DFT results

ferrite (Fe) was studied in r2SCAN, harmonic, where its S_vib(298 K, r2SCAN) equals 26.8 J/(mol K). In the lab, it shows a standard entropy of 27.28 J/(mol K) (α, 298 K).
Within r2SCAN, harmonic, Sc2CoCuSn2 (P3m1) is found to have a S_vib(298 K, r2SCAN) of 203.4 J/(mol K), a highest Γ-point phonon frequency without LO-TO splitting (r2SCAN) of 231 cm⁻¹, a r2SCAN most negative phonon frequency (0 if no imaginary modes) of 0 cm⁻¹, a lowest optical phonon frequency ω_opt(Γ) in r2SCAN (< 0 if imaginary) of 101 cm⁻¹, an average phonon frequency (r2SCAN) of 159 cm⁻¹ and a DFT-r2SCAN zero point energy of 29.6 meV atom⁻¹.
VO₂(B) (VO2) (#12) was studied in r2SCAN, harmonic, where its S_vib(298 K, r2SCAN) equals 50.4 J/(mol K), its highest Γ-point phonon frequency without LO-TO splitting (r2SCAN) equals 869 cm⁻¹, its r2SCAN most negative phonon frequency (0 if no imaginary modes) equals 0 cm⁻¹, its lowest optical phonon frequency ω_opt(Γ) in r2SCAN (< 0 if imaginary) equals 131 cm⁻¹, its average phonon frequency (r2SCAN) equals 376 cm⁻¹ and its DFT-r2SCAN zero point energy equals 70.0 meV atom⁻¹. Experimentally, VO2 (alpha, monoclinic, P21/c) has a standard entropy of 51.5 J/(mol K) (298 K). Experimentally, VO2 (low-temperature phase, P21/c) has a highest zone-centre phonon of 710 cm⁻¹ (infrared-active, E perpendicular to a_m, infrared spectroscopy).
Within r2SCAN, harmonic, TiVB₂ (#38) is found to have a S_vib(298 K, r2SCAN) of 49.6 J/(mol K), a highest Γ-point phonon frequency without LO-TO splitting (r2SCAN) of 784 cm⁻¹, a r2SCAN most negative phonon frequency (0 if no imaginary modes) of 0 cm⁻¹, a lowest optical phonon frequency ω_opt(Γ) in r2SCAN (< 0 if imaginary) of 304 cm⁻¹, an average phonon frequency (r2SCAN) of 453 cm⁻¹ and a DFT-r2SCAN zero point energy of 84.3 meV atom⁻¹.
Within r2SCAN, harmonic, Sc2Au (Pnma) is found to have a S_vib(298 K, r2SCAN) of 108.9 J/(mol K), a highest Γ-point phonon frequency without LO-TO splitting (r2SCAN) of 256 cm⁻¹, a r2SCAN most negative phonon frequency (0 if no imaginary modes) of 0 cm⁻¹, a lowest optical phonon frequency ω_opt(Γ) in r2SCAN (< 0 if imaginary) of 61 cm⁻¹, an average phonon frequency (r2SCAN) of 153 cm⁻¹ and a DFT-r2SCAN zero point energy of 28.5 meV atom⁻¹.
Within r2SCAN, harmonic, Co₃Be₂B (#65) is found to have a S_vib(298 K, r2SCAN) of 99.6 J/(mol K), a highest Γ-point phonon frequency without LO-TO splitting (r2SCAN) of 570 cm⁻¹, a r2SCAN most negative phonon frequency (0 if no imaginary modes) of 0 cm⁻¹, a lowest optical phonon frequency ω_opt(Γ) in r2SCAN (< 0 if imaginary) of 160 cm⁻¹, an average phonon frequency (r2SCAN) of 367 cm⁻¹ and a DFT-r2SCAN zero point energy of 68.3 meV atom⁻¹.
ZrSnO₄ (#65) was studied in r2SCAN, harmonic, where its S_vib(298 K, r2SCAN) equals 108.6 J/(mol K), its highest Γ-point phonon frequency without LO-TO splitting (r2SCAN) equals 765 cm⁻¹, its r2SCAN most negative phonon frequency (0 if no imaginary modes) equals 0 cm⁻¹, its lowest optical phonon frequency ω_opt(Γ) in r2SCAN (< 0 if imaginary) equals 124 cm⁻¹, its average phonon frequency (r2SCAN) equals 367 cm⁻¹ and its DFT-r2SCAN zero point energy equals 68.2 meV atom⁻¹.
K2Au7Cd12 (P-6) was studied in r2SCAN, harmonic, where its S_vib(298 K, r2SCAN) equals 1050 J/(mol K), its highest Γ-point phonon frequency without LO-TO splitting (r2SCAN) equals 146 cm⁻¹, its r2SCAN most negative phonon frequency (0 if no imaginary modes) equals 0 cm⁻¹, its lowest optical phonon frequency ω_opt(Γ) in r2SCAN (< 0 if imaginary) equals 29 cm⁻¹, its average phonon frequency (r2SCAN) equals 86 cm⁻¹ and its DFT-r2SCAN zero point energy equals 16.0 meV atom⁻¹.
ordered Mn₅Ge₁.₅Si₁.₅ (#189) was studied in r2SCAN, harmonic, where its S_vib(298 K, r2SCAN) equals 216.8 J/(mol K), its highest Γ-point phonon frequency without LO-TO splitting (r2SCAN) equals 403 cm⁻¹, its r2SCAN most negative phonon frequency (0 if no imaginary modes) equals 0 cm⁻¹, its lowest optical phonon frequency ω_opt(Γ) in r2SCAN (< 0 if imaginary) equals 84 cm⁻¹, its average phonon frequency (r2SCAN) equals 219 cm⁻¹ and its DFT-r2SCAN zero point energy equals 40.7 meV atom⁻¹.
Li₃SeF (#221) was studied in r2SCAN, harmonic, where its S_vib(298 K, r2SCAN) equals 124.5 J/(mol K), its highest Γ-point phonon frequency without LO-TO splitting (r2SCAN) equals 417 cm⁻¹, its r2SCAN most negative phonon frequency (0 if no imaginary modes) equals 0 cm⁻¹, its lowest optical phonon frequency ω_opt(Γ) in r2SCAN (< 0 if imaginary) equals 161 cm⁻¹, its average phonon frequency (r2SCAN) equals 254 cm⁻¹ and its DFT-r2SCAN zero point energy equals 47.2 meV atom⁻¹.
Within r2SCAN, harmonic, Na₄AgF₅ (#71) is found to have a S_vib(298 K, r2SCAN) of 284 J/(mol K), a highest Γ-point phonon frequency without LO-TO splitting (r2SCAN) of 368 cm⁻¹, a r2SCAN most negative phonon frequency (0 if no imaginary modes) of 0 cm⁻¹, a lowest optical phonon frequency ω_opt(Γ) in r2SCAN (< 0 if imaginary) of 66 cm⁻¹, an average phonon frequency (r2SCAN) of 207 cm⁻¹ and a DFT-r2SCAN zero point energy of 38.6 meV atom⁻¹.
Zr3B4 (Immm) was studied in r2SCAN, harmonic, where its S_vib(298 K, r2SCAN) equals 110.6 J/(mol K), its highest Γ-point phonon frequency without LO-TO splitting (r2SCAN) equals 688 cm⁻¹, its r2SCAN most negative phonon frequency (0 if no imaginary modes) equals 0 cm⁻¹, its lowest optical phonon frequency ω_opt(Γ) in r2SCAN (< 0 if imaginary) equals 192 cm⁻¹, its average phonon frequency (r2SCAN) equals 400 cm⁻¹ and its DFT-r2SCAN zero point energy equals 74.5 meV atom⁻¹.
Hf₂Au (#139) was studied in r2SCAN, harmonic, where its S_vib(298 K, r2SCAN) equals 135.9 J/(mol K), its highest Γ-point phonon frequency without LO-TO splitting (r2SCAN) equals 168 cm⁻¹, its r2SCAN most negative phonon frequency (0 if no imaginary modes) equals 0 cm⁻¹, its lowest optical phonon frequency ω_opt(Γ) in r2SCAN (< 0 if imaginary) equals 81 cm⁻¹, its average phonon frequency (r2SCAN) equals 103 cm⁻¹ and its DFT-r2SCAN zero point energy equals 19.1 meV atom⁻¹.
Within r2SCAN, harmonic, Sr₂Au₂Sn (#71) is found to have a S_vib(298 K, r2SCAN) of 247.5 J/(mol K), a highest Γ-point phonon frequency without LO-TO splitting (r2SCAN) of 136 cm⁻¹, a r2SCAN most negative phonon frequency (0 if no imaginary modes) of 0 cm⁻¹, a lowest optical phonon frequency ω_opt(Γ) in r2SCAN (< 0 if imaginary) of 54 cm⁻¹, an average phonon frequency (r2SCAN) of 84 cm⁻¹ and a DFT-r2SCAN zero point energy of 15.6 meV atom⁻¹.
Within r2SCAN, harmonic, pyrite-type MgSe₂ (#205) is found to have a S_vib(298 K, r2SCAN) of 100.2 J/(mol K), a highest Γ-point phonon frequency without LO-TO splitting (r2SCAN) of 274 cm⁻¹, a r2SCAN most negative phonon frequency (0 if no imaginary modes) of 0 cm⁻¹, a lowest optical phonon frequency ω_opt(Γ) in r2SCAN (< 0 if imaginary) of 82 cm⁻¹, an average phonon frequency (r2SCAN) of 170 cm⁻¹ and a DFT-r2SCAN zero point energy of 31.7 meV atom⁻¹.
Hf₃AlC₂ MAX phase (#194) was studied in r2SCAN, harmonic, where its S_vib(298 K, r2SCAN) equals 144.6 J/(mol K), its highest Γ-point phonon frequency without LO-TO splitting (r2SCAN) equals 624 cm⁻¹, its r2SCAN most negative phonon frequency (0 if no imaginary modes) equals 0 cm⁻¹, its lowest optical phonon frequency ω_opt(Γ) in r2SCAN (< 0 if imaginary) equals 43 cm⁻¹, its average phonon frequency (r2SCAN) equals 305 cm⁻¹ and its DFT-r2SCAN zero point energy equals 56.6 meV atom⁻¹.
Hf₅Si₃ (#193) was studied in r2SCAN, harmonic, where its S_vib(298 K, r2SCAN) equals 251.2 J/(mol K), its highest Γ-point phonon frequency without LO-TO splitting (r2SCAN) equals 376 cm⁻¹, its r2SCAN most negative phonon frequency (0 if no imaginary modes) equals 0 cm⁻¹, its lowest optical phonon frequency ω_opt(Γ) in r2SCAN (< 0 if imaginary) equals 79 cm⁻¹, its average phonon frequency (r2SCAN) equals 194 cm⁻¹ and its DFT-r2SCAN zero point energy equals 36.1 meV atom⁻¹.